DFT results

With DFT (PBEsol), we obtain for Cs1 N12 Si6 Ta3 [P-62m] (compare: mixture) a GGA-PBEsol atomic volume of 12.97 A^3/atom, a PBEsol formation enthalpy ΔHf at 0 K of -1.192 eV/atom and a largest atomic magnetic moment calculated with the PBEsol functional of 0.00 Bohr magnetons.